Computed values

Compound & Symmetry & Method & Result & measured \\
\hline
Ga-I & - & r2SCAN & room-temperature resistivity 14.2 μΩ·cm & resistivity 14.8 μΩ cm (orthorhombic) \\
Al3Ti5Zr4 & No. 187 & r2SCAN & largest local moment 0.63 μ_B; magnetic polarization J 0.00 T; unsigned degree of spin polarisation at EF 0.0 %; min(E_non-FM) − EFM -5 meV per magnetic atom & - \\